MnCu3Zn4 (space group Pmma) | r2SCAN meta-GGA | partial DOS of Mn 3d states at E_F per eV and Mn atom 0.63 | partial DOS of Cu 3d states at E_F per eV and Cu atom 0.074 | partial DOS of Zn 3d states at E_F per eV and Zn atom 0.008
WCo2Ni (space group P4/mmm, #123) | DFT-LDA (remark: doubtful: it includes the strain energy of another functional's geometry) | ΔH_f -0.1 eV atom⁻¹
Pb3SnS4 (space group Pmn21, #31), substitutional Se on the S site (site 2 of 3), 1 in 16 | r2SCAN0 | theoretical maximum gap around the Fermi energy 1.547 eV | theoretical HOMO-LUMO energy gap ΔE_HL 1.547 eV
Sc5CoAl4 (space group P4/mmm, #123) | r2SCAN meta-GGA | Drude plasma energy ħΩ_p 3.16 eV | r.m.s. Fermi speed 4.43 ×10⁵ m/s | ρλ 23.9 ×10⁻¹⁶ Ω m² | lowest plasma frequency ω_p 2.35 eV | highest plasma frequency ω_p in any direction 3.50 eV | electrical resistivity times electron mean free path (ρ·λ) for transport along the best axis 20.1 ×10⁻¹⁶ Ω m²
RbPaAs2O6 (space group R-3, #148) | HSE06 hybrid DFT | theoretical energy gap 4.3 eV
K2ZnSb(SH)S3 (space group P-1) | r2SCAN meta-GGA | ΔH_f -0.9 eV atom⁻¹
ThPuO4 (space group R-3m, #166) | r2SCAN meta-GGA | magnetic moment at the Pu site 3.67 μ_B
CaAuAl (space group Pnma, #62) | r2SCAN meta-GGA | plasma energy ħω_p 4.0 eV | Fermi-surface rms of the electron group velocity 0.64 ×10⁶ m/s | N_↑(E_F) + N_↓(E_F) 0.33 per eV per atom | electron–phonon coupling constant λ 0.27 | electron–phonon transport coupling constant λ_tr 0.27 | λ_tr-weighted median phonon energy 17 meV
Na3RuBr7 (space group Cm, #8), Mössbauer signal from 99Ru nuclei | r2SCAN+rVV10 | Ru isomer shift δ (vs. Ru metal) -0.48 mm/s | signed quadrupole coupling constant (QCC) of Ru 1.47 mm/s | EFG V_zz (Ru) 18.9 ×10²¹ V/m² | EFG asymmetry (Ru) 0.22
SnSiO4 (space group F-43m, #216) | SevenNet-l3i5 (machine-learned potential) (remark: without LO-TO splitting) | ω_max(Γ) 1042 cm-1
RhAsTe (space group P213, #198) | r2SCAN meta-GGA | minimum Rh–As interatomic distance 2.52 angstrom | minimum As–Te interatomic distance 2.62 angstrom
ScAlP2 (space group P3m1, #156) | r2SCAN+rVV10 | energy relative to the most stable decomposition products 28 meV atom⁻¹